Computed values

Compound	Symmetry	Theory	Result
Ga2TeSe	P-3m1	PBE+D3(BJ)	cell volume V 217.5 Å³; number of formula units Z 2
La3Ge5	Fdd2	r2SCAN+rVV10	unit cell volume (64 atoms) 1585 Å³
CaAgP	P63/mmc	DFT (LDA)	cell volume V (6 atoms) 116.5 Å³
Ni3In2	Pmma	DFT-r2SCAN	cell volume (10 atoms) 150.5 Å³; volume per atom 15.05 Å³
Nb6IrRh	Pm-3	DFT-r2SCAN	cell volume V 136.4 Å³; number of atoms in the cell 8
vacancy-ordered double perovskite Cs2TeCl6	Fm-3m	DFT-r2SCAN	unit cell volume (Z = 4) 1173 Å³; volume per atom 32.57 Å³
Cd2ZnTe3	P3m1	CHGNet 0.3.0 (machine-learned potential)	unit-cell volume 203.6 Å³; number of formula units Z 1; volume per atom 33.93 Å³
LuGeS	P4/nmm	MACE-MPA-0 (machine-learned potential)	volume of the conventional unit cell (Z = 2) 116.2 Å³